CaMg2Au (Cmcm), dilute La impurity
functional: r2SCAN
remark: it replaces Ca; with a chemical potential of -0.42 eV for the replaced atom
heat of solution from its element: -0.53 eV

Ti2CN (P4/mmm), dilute Si solute
functional: r2SCAN
remark: it replaces Ti; with a chemical potential of -2.06 eV for the replaced atom
heat of solution from its element: 2.00 eV